DFT results

| Crystal | Symmetry | Theory | Unit-cell volume (hexagonal axes) [Å³] | Number of atoms in the cell |
|---|---|---|---|---|
| ordered W0.5Mo0.5O3 | R3 | r2SCAN+U | 322.1 | 24 |